Within r2SCAN, amorphous Mo70Ge30 (remark: a learned potential made the glass; some cells are partly ordered; this method failed its lab check) is found to have a κ_tot(300 K) of 5.46 W m-1 K-1, a charge-carrier thermal conductivity at 300 K of 4.71 W m-1 K-1 and a vibrational thermal conductivity at 300 K of 0.75 W m-1 K-1.
Within r2SCAN, amorphous Ni61Al25Nb9Ta5 (remark: a learned potential made the glass; some cells are partly ordered; this method failed its lab check) is found to have a κ_tot(300 K) of 5.32 W m-1 K-1, a charge-carrier thermal conductivity at 300 K of 4.61 W m-1 K-1 and a vibrational thermal conductivity at 300 K of 0.71 W m-1 K-1.